First-principles data

r²SCAN gives monoclinic As4 Hf7 in C2/m an energy above the hull (EAH) of 5 meV/atom, a cohesive energy of 6.04 eV/atom, a total DOS at the Fermi energy of 0.44 per eV per atom, a Sommerfeld constant without mass enhancement of 11.4 mJ/(mol K²), a crystallographic density Dx of 12.22 g/cc and an E_form (SOC) of -0.954 eV/atom.